optB88-vdW run on RbTaSBr4 (C2) finished: conventional cell volume (14 atoms) = 431.5 Å³
DFT-r2SCAN run on CaFe2O5Sr (P4/mmm) finished: conventional cell volume (9 atoms) = 112.0 Å³
MACE-MPA-0 (machine-learned potential) run on CMoNNb (C2/m) finished: conventional cell volume = 173.8 Å³, number of formula units Z = 4
DFT-r2SCAN run on HgMg3S4Se2Zn2 (Cm) finished: conventional cell volume (Z = 2) = 556.8 Å³
PET-MAD-S 1.6 (machine-learned potential) run on Al2Hf3Nb (P-3m1) finished: conventional cell volume (6 atoms) = 114.2 Å³
DFT-r2SCAN run on hafnium monosilicide (Cmmm) finished: conventional cell volume = 69.88 Å³, number of formula units Z = 2, volume per atom = 17.47 Å³
DFT-r2SCAN run on La3O6Y (R-3) finished: conventional cell volume (hexagonal axes, Z = 6) = 1051 Å³
DFT-r2SCAN run on double perovskite LiBa2ReO6 (Fm-3m) finished: conventional cell volume = 536.0 Å³, number of formula units Z = 4
DFT-PBEsol run on In2Na2SeTe3 (C2) finished: conventional cell volume (16 atoms) = 566.2 Å³
DFT-r2SCAN run on GaO11V3Zn2 (P-1) finished: conventional cell volume = 407.7 Å³, number of formula units Z = 2
DFT-r2SCAN run on GdIn (P4/mmm) finished: conventional cell volume = 53.80 Å³, number of formula units Z = 1
DFT-PBE run on Al5LaNi2 (Immm) finished: conventional cell volume (Z = 2) = 276.3 Å³
rev-vdW-DF2 run on AuGaO2 (P4mm) finished: conventional cell volume (Z = 1) = 57.59 Å³
DFT-PBEsol run on Ge4Si3Zr (R3m) finished: conventional cell volume (hexagonal axes, 24 atoms) = 546.9 Å³
r2SCANh run on AuLuO2 (R-3m) finished: conventional cell volume (hexagonal axes, Z = 3) = 187.1 Å³
r2SCANh run on PbF2 (I4/mmm) finished: conventional cell volume (6 atoms) = 87.42 Å³
DFT-PBEsol run on GaInSb3Y (C2/m) finished: conventional cell volume = 618.4 Å³, number of atoms in the cell = 24
rev-vdW-DF2 run on LaPtSi (I41md) finished: conventional cell volume = 264.5 Å³, number of atoms in the cell = 12, volume per atom = 22.04 Å³
DFT-r2SCAN run on CaCu4Ge2 (R-3m) finished: conventional cell volume (hexagonal axes) = 335.8 Å³, number of formula units Z = 3
DFT-PBEsol run on Cd3HgTe4 (P-43m) finished: conventional cell volume = 274.4 Å³, number of formula units Z = 1
DFT-r2SCAN run on Ho2Ir6B (Fm-3m) finished: conventional cell volume (36 atoms) = 545.8 Å³
DFT-r2SCAN run on gallium arsenide finished: conventional cell volume (8 atoms) = 183.2 Å³
DFT-PBEsol run on C6Hf4NbW3 (P1) finished: conventional cell volume (14 atoms) = 176.1 Å³
DFT-PBEsol run on corundum-type In2O3 (R-3c) finished: conventional cell volume (hexagonal axes, 30 atoms) = 383.7 Å³